DFT results

crystal  space group  method  Drude plasma frequency for E ∥ a [eV]  b-axis plasma energy ħω_p [eV]  plasma frequency for light polarized along c [eV]  ħω_p (largest principal component) [eV]
rhombohedral SrCa3Al2Ge2O12  R3m, rhombohedral  r2SCAN+rVV10  2.39  2.39  2.29  2.39